Calculated properties

DFT-r2SCAN run on IrZn2 in #123 finished: Ir 5d partial density of states at the Fermi level per eV per Ir atom = 0.49, Zn 3d partial density of states at the Fermi level per eV per Zn atom = 0.014
DFT-r2SCAN run on Nb2Fe3Si in #194 finished: Nb 4d partial density of states at the Fermi level per eV per Nb atom = 1.27, Fe 3d partial density of states at the Fermi level per eV per Fe atom = 0.81, Si 3p partial density of states at the Fermi level per eV per Si atom = 0.17
r²SCAN+rVV10 run on Ca2LaBiN in #123 finished: Ca 3d partial density of states at the Fermi level per eV per Ca atom = 0.44, La 5d partial density of states at the Fermi level per eV per La atom = 1.03, La 4f partial density of states at the Fermi level per eV per La atom = 0.077, Bi 6s partial density of states at the Fermi level per eV per Bi atom = 0.019, Bi 6p partial density of states at the Fermi level per eV per Bi atom = 0.052, N 2p partial density of states at the Fermi level per eV per N atom = 0.026
DFT-r2SCAN run on CoPd5Cu6 in #71 finished: Co 3d partial density of states at the Fermi level per eV per Co atom = 0.53, Pd 4d partial density of states at the Fermi level per eV per Pd atom = 0.17, Cu 3d partial density of states at the Fermi level per eV per Cu atom = 0.14
DFT-r2SCAN run on CrGa4 in #229 finished: Cr 3d partial density of states at the Fermi level per eV per Cr atom = 0.25, Ga 4s partial density of states at the Fermi level per eV per Ga atom = 0.002, Ga 4p partial density of states at the Fermi level per eV per Ga atom = 0.031
DFT-r2SCAN run on Zr3Ti3Au2 in #25 finished: Zr 4d partial density of states at the Fermi level per eV per Zr atom = 0.85, Ti 3d partial density of states at the Fermi level per eV per Ti atom = 1.16, Au 5d partial density of states at the Fermi level per eV per Au atom = 0.11
DFT-r2SCAN run on Mg3Zr in P4/nmm finished: Zr 4d partial density of states at the Fermi level per eV per Zr atom = 0.85
DFT-r2SCAN run on Y6Ag16Al7 in Fm-3m finished: Y 4d partial density of states at the Fermi level per eV per Y atom = 0.95, Ag 4d partial density of states at the Fermi level per eV per Ag atom = 0.066, Al 3p partial density of states at the Fermi level per eV per Al atom = 0.55
DFT-r2SCAN run on Ti8MoSb2 in #71 finished: Ti 3d partial density of states at the Fermi level per eV per Ti atom = 0.75, Mo 4d partial density of states at the Fermi level per eV per Mo atom = 0.26, Sb 5s partial density of states at the Fermi level per eV per Sb atom = 0.008, Sb 5p partial density of states at the Fermi level per eV per Sb atom = 0.058
DFT-r2SCAN run on tau-Hf2Co21B6 finished: Hf 5d partial density of states at the Fermi level per eV per Hf atom = 0.29, Co 3d partial density of states at the Fermi level per eV per Co atom = 1.12, B 2p partial density of states at the Fermi level per eV per B atom = 0.20
DFT-r2SCAN run on Y3Mg3NiPt2 in #189 finished: Y 4d partial density of states at the Fermi level per eV per Y atom = 1.32, Ni 3d partial density of states at the Fermi level per eV per Ni atom = 0.56, Pt 5d partial density of states at the Fermi level per eV per Pt atom = 0.17
r²SCAN+rVV10 run on La6GeSb2Te3 in C2/m finished: Te 5s partial density of states at the Fermi level per eV per Te atom = 0.002, Te 5p partial density of states at the Fermi level per eV per Te atom = 0.060
DFT-r2SCAN run on La2PdAuZn4 in Amm2 finished: La 5d partial density of states at the Fermi level per eV per La atom = 0.93, La 4f partial density of states at the Fermi level per eV per La atom = 0.12, Pd 4d partial density of states at the Fermi level per eV per Pd atom = 0.12, Au 5d partial density of states at the Fermi level per eV per Au atom = 0.056, Zn 3d partial density of states at the Fermi level per eV per Zn atom = 0.008
DFT-r2SCAN run on FrMn5Se8 in #12 finished: Mn 3d partial density of states at the Fermi level per eV per Mn atom = 0.34, Se 4p partial density of states at the Fermi level per eV per Se atom = 0.61
DFT-r2SCAN run on YSc2Ag2 in #63 finished: Y 4d partial density of states at the Fermi level per eV per Y atom = 1.14, Sc 3d partial density of states at the Fermi level per eV per Sc atom = 1.34, Ag 4d partial density of states at the Fermi level per eV per Ag atom = 0.077
DFT-r2SCAN run on CoNi5Al6 in #65 finished: Co 3d partial density of states at the Fermi level per eV per Co atom = 0.42, Ni 3d partial density of states at the Fermi level per eV per Ni atom = 0.41, Al 3p partial density of states at the Fermi level per eV per Al atom = 0.21